DFT results

crystal  space group  method  result
PtPbSeTe  Amm2, no. 38  rVV10  cell volume V (8 atoms) 208.5 Å³
TiV3Mn4B4  Amm2, no. 38  PBEsol  cell volume V 228.7 Å³; number of formula units Z 2
LaAlSi2  P-3m1, no. 164  PET-MAD-S 1.6 (machine-learned potential)  cell volume V (Z = 2) 174.4 Å³
TiNbGa2  Pmmm, no. 47  LDA  cell volume V 60.59 Å³; number of atoms in the cell 4; volume per atom 15.15 Å³
GaB2P3  P3m1, no. 156  LDA  cell volume V (Z = 1) 83.40 Å³
Sn(C2H6)(HF)2F2·2H2O  P1, no. 1  r2SCAN+rVV10  cell volume V (21 atoms) 198.9 Å³
Ba2AlSnAs  P21/m, no. 11  optB88-vdW  cell volume V (Z = 2) 360.3 Å³; volume per atom 36.03 Å³
YLiSe2  P-3m1, no. 164  PBEsol  cell volume V (4 atoms) 89.77 Å³
ZnInGaSe2Te2  C2, no. 5  PET-OMat-S (machine-learned potential)  cell volume V 425.2 Å³; number of formula units Z 2; volume per atom 30.37 Å³
YPdAu4  Cmcm  PBEsol  cell volume V 432.1 Å³; number of formula units Z 4
BaSe3  C2/m  HSE06  cell volume V 234.7 Å³; number of atoms in the cell 8
Mn4FeGe  C2/m, no. 12  r2SCAN  cell volume V (12 atoms) 160.8 Å³
LaRhB  C2/m, no. 12  r2SCAN  cell volume V 212.9 Å³; number of formula units Z 4; volume per atom 17.74 Å³
HgSnF8  Cmmm  optB86b-vdW  cell volume V (20 atoms) 302.2 Å³
Gd2Cu2In  P4/mbm, no. 127  MACE-MPA-0 (machine-learned potential)  cell volume V (Z = 2) 220.7 Å³
calcium indium sulfide  Cccm, no. 66  PBEsol  cell volume V (Z = 4) 658.2 Å³